Computed values

At the r2SCAN meta-GGA level, Al4 Ca1 V2 (space group I4/mmm) shows a shear modulus of 72.4 GPa, a Young's modulus of 171 GPa, a Poisson ratio of 0.18, a density of 3.38 g/cm³, a hydrostatic bulk modulus of 88.9 GPa and a universal anisotropy index of 0.18.